Computed values

Compound; Space group; Case; Theory; Result
Cr₂MnB₂; No. 127; -; r2SCAN; worst-axis resistivity scaling figure of merit ρ_0 × λ 41.0 ×10⁻¹⁶ Ω m²
Lu3ScO6; R-3; Cr on Sc's site, site 3a at 0 0 0; HSE06; "(2+/+) thermodynamic transition level above the valence band edge 0.24 eV; (2+/+) thermodynamic transition level below the conduction band edge 5.71 eV; (+/0) thermodynamic transition level above the valence band edge 1.57 eV; donor ionization energy (+/0) 4.38 eV; acceptor ionization energy (0/−) 5.41 eV; (0/−) thermodynamic transition level below the conduction band edge 0.54 eV"